BEEF-vdW, on RPBE's structures run on hexagonal Al₂B₆Sc (space group No. 191), (0001) slab finished: O adsorption energy (BEEF-vdW) = -2.38 eV